DFT results

* GdCuSi in No. 194, -4.5% (10-10) biaxial strain: mBEEF computed band gap 0.00 eV
* BaSrPdAu in No. 38: r²SCAN plasma energy 3.55 eV, RMS Fermi velocity 5.86 ×10⁵ m/s, figure of merit ρ_0λ 23.9 ×10⁻¹⁶ Ω m², smallest principal plasma frequency 3.17 eV, plasma frequency along the direction where it is highest 3.90 eV, resistivity scaling figure of merit ρλ for the best axis 21.1 ×10⁻¹⁶ Ω m²
* LaPd4Zn8 in No. 139: r²SCAN interband imaginary permittivity ε″ at 0.5 eV 118, interband imaginary permittivity ε″ at 0.75 eV 53, interband imaginary permittivity ε″ at 1 eV 34, interband imaginary permittivity ε″ at 1.25 eV 22, interband imaginary permittivity ε″ at 1.5 eV 17, interband imaginary permittivity ε″ at 2 eV 11
* SrSbO3 in No. 148: BEEF-vdW orientationally averaged effective hole mass (harmonic average) 0.962 m₀, highest Γ-point phonon frequency of the simulation cell 572.3 cm-1
* Au7Ge in No. 225: r²SCAN mean Bader charge on gold atoms -0.07 e, mean Bader charge on germanium atoms 0.47 e
* PbInVCl6 in No. 149: r2SCAN+U+rVV10 EFG tensor eigenvalue V_zz for V 7.26 ×10²¹ V/m², asymmetry parameter of the electric field gradient at V 0.00, modulus of the vanadium nuclear quadrupole coupling e²Qq/h 9.12 MHz, highest V NQR frequency 1.96 MHz, EFG tensor eigenvalue V_zz for Cl -8.06 ×10²¹ V/m², asymmetry parameter of the electric field gradient at Cl 0.87
* BaHgAsH in No. 129, -1.5% (001) biaxial strain: DFT-LDA mean atomic volume 20.9 Å3/atom
* Pd7ZnSb2Te2 in No. 139: r²SCAN closest Pd–Sb contact distance 2.61 Å, closest Pd–Te contact distance 2.70 Å, first-neighbor distance r(Pd–Pd) 2.75 Å, closest Pd–Zn contact distance 2.75 Å